Simulation summary

At the PBEsol level, Al7As3Bi4 in R3m shows a formation energy from the elements of -0.1 eV per atom.